AMSET (on r²SCAN's bands) run on In₄Sc₂Na₃K₃O₁₂ (P3̄m1) finished: electron mobility in the photodiode = 99.0 cm² V⁻¹ s⁻¹, hole mobility in the photodiode = 6.2 cm² V⁻¹ s⁻¹